Computed values

PET-OMat-S (machine-learned potential) gives a neutral missing selenium atom (site 2 of 5) in Sn3GeS3Se5 (P3m1) (pure-element reservoirs, 48-atom supercell) (remark: doubtful: it includes the strain energy of another functional's geometry) a formation energy of 1.0 eV.

r²SCAN gives Sr4Mg3Ag (P4/mmm) a resistivity times mean free path along worst axis of 19.4 ×10⁻¹⁶ Ω m².

r2SCAN+rVV10 predicts that BaMnSiSe4 (P2_1/m) has an electrons per atom (filled shells, Ba 5p) of 6.0, a band centre from the valence band top (filled shells, Ba 5p) of -13.29 eV, an electrons per atom (filled shells, Mn 3d) of 5.3, a band centre from the valence band top (filled shells, Mn 3d) of -3.07 eV, an electrons per atom (filled shells, Si 3p) of 2.3 and an electrons per atom (filled shells, Se 4p) of 4.9.

PBE0 predicts that Mg8Sc15TiO32 (R-3m) has a computed band gap of 3.1 eV.

HSE gives LiBe2BS4 (Pmn2_1) a volume of 15 Å³ per atom.

r2SCAN+rVV10 predicts that CeP2Se6 (P42/m) has a magnetic moment of 0.0 μB per atom.

r²SCAN predicts that Ta4Mn3Co (Pmmm) has a magnetisation of 0.18 T and a spin polarisation at Fermi level of 27 %.

r²SCAN predicts that La2NbRh3As4 (P-4m2) has a resistivity times mean free path along worst axis of 104 ×10⁻¹⁶ Ω m² and a spin polarisation of current of 3 %.

r2SCAN+rVV10 gives LiIn2GaI4 (P2/m) a formation energy of -0.6 eV per atom.

r²SCAN predicts that Hf6Co8Be15 (R3m) has a density of 8.51 g/cm³, an energy above competing phases of 52 meV/atom, a cohesive energy of 4.85 eV/atom and a states at Fermi level of 0.52 per eV per atom.

HSE gives La5Ge8 (Fdd2) a magnetic moment of 0.0 μB per atom.

r²SCAN predicts that Rb2U3O8(IO3)4 (P-1) has an electron density of states mass of 21 m_e, an effective density of conduction states at 300 K of 2.5e+21 per cm³, a distance to the next conduction band of 0.00 eV, a hole mass of 43 m_e, a hole density of states mass of 15 m_e and an effective density of valence states at 300 K of 1.5e+21 per cm³.

r2SCAN+rVV10 with HSE06 band edges gives Ag(111) deposited on ZnTiO3(0001) an electron barrier of 2.33 eV.

GGA-PBEsol predicts that Zr4GaSiC2 (P-6m2) (under biaxial strain of +2.4% in the (10-10) plane) has a volume of 17 Å³ per atom.

r²SCAN gives CsBeP (P6_3/mmc) a density of 3.925 g/cm³, a mean distance to the nearest neighbour of 2.680 Å, a lattice constant a of 3.785 Å, a lattice constant c of 11.79 Å and a mean distance from the Cs site to its 18 nearest neighbours of 3.708 Å.

r²SCAN gives Sc3ZrCu8 (P3m1) a unscreened plasma energy of free electrons of 3.44 eV, a least unscreened plasma energy over polarisations of 2.98 eV, a lowest plasmon of 13.13 eV, a plasmonic quality −ε1/ε2 at 633 nm of 0.33, a sunlight absorbed by an opaque piece of 36 % and a daylight through a 10 nm film of 28 %.

r²SCAN predicts that Sc2Zr5O13 (R3) (at 300 kelvin) has a lattice thermal conductivity (a) of 1.9 W/(m K), a lattice thermal conductivity (b) of 1.9 W/(m K) and a lattice thermal conductivity (c) of 2.2 W/(m K).

HSE gives orthorhombic ZnSiN2 (Pna21) a least vertical distance from the electrons' band to the next, near its edge, in HSE06, up to 5 eV of 1.90 eV.

r²SCAN gives ZrTi4InGaC3 (R3m) a volume of 14 Å³ per atom.

r²SCAN gives YPtSb (F-43m) a mean electronic permittivity of 17.89.

r²SCAN gives YbNi2 (Fd-3m) an interband ε2 (0.5 eV) of 60, an interband ε2 (0.75 eV) of 50, an interband ε2 (1 eV) of 50, an interband ε2 (1.25 eV) of 35, an interband ε2 (1.5 eV) of 25 and an interband ε2 (2 eV) of 20.

r2SCAN with HSE06 band edges gives Yb3Si5 on 6H-SiC(000-1) (remark: this method failed its lab check) an electron barrier of 1.77 eV and a hole barrier of 1.14 eV.

Boltzmann equation in r2SCAN, with Si's mass set to 65.4 gives chalcopyrite ZnSiAs2 (I-42d) (temperature: 300, mass of: Si, mass: 65.4) a share of the lattice thermal conductivity that is tunnelling between modes at 300 K by the Boltzmann equation in r2SCAN, with one element's mass changed of 0.87 %, a share of the heat-carrying phonons' scattering that is by four-phonon collisions at 300 K by the Boltzmann equation in r2SCAN, with one element's mass changed of 7.6 %, a free path beyond which half of the heat is carried at 300 K by the Boltzmann equation in r2SCAN, with one element's mass changed of 247.4 nm, a lattice thermal conductivity along a at 300 K by the Boltzmann equation in r2SCAN, with one element's mass changed of 21.96 W/(m K), a lattice thermal conductivity along b at 300 K by the Boltzmann equation in r2SCAN, with one element's mass changed of 21.96 W/(m K) and a lattice thermal conductivity along c at 300 K by the Boltzmann equation in r2SCAN, with one element's mass changed of 21.83 W/(m K).

r²SCAN predicts that the F 1s XPS peak of CrF3 (chromium trifluoride) (R-3c) (reference: LiF, in space group 225) has a binding energy shift of 1.87 eV, an initial state part of the shift of 3.06 eV and a screening part of the shift of -1.19 eV.